First-principles data

* La₃Mo₂O₁₀ (space group P1): HSE06 magnitude of the largest Mo magnetic moment within atomic spheres 0.46 Bohr magnetons
* BaSr2RhO5 (space group Immm): HSE06 magnitude of the largest Rh magnetic moment within atomic spheres 0.51 Bohr magnetons, magnitude of the largest O magnetic moment within atomic spheres 0.28 Bohr magnetons